| Crystal | Symmetry | Theory | Volume of the conventional unit cell (20 atoms) [Å³] |
|---|---|---|---|
| LaInOSe₂ | Aem2 | MACE-MPA-0 (machine-learned potential) | 465.9 |